Simulation summary

[PBEsol+DMFT] Ca2Mn3NiAs4 [P-4m2]: largest lasting moment of a d shell in the paramagnet = 3.622 μB, largest instantaneous moment of a d shell = 3.741 μB
[r²SCAN] MnRhPt2 [P4/mmm]: permittivity at 633 nm (ε1) = -7.7, permittivity at 633 nm (ε2) = 25
[r²SCAN] TlSbO4 [Cmmm]: energy above hull = 58 meV/atom, cohesive energy = 3.85 eV/atom, density = 8.17 g/cm³, formation energy with spin-orbit coupling = -1.163 eV/atom
[r²SCAN] Na4MgSi2Se6 [C2] (remark: doubtful): hole mass (harmonic mean over directions) = 1.324 m_e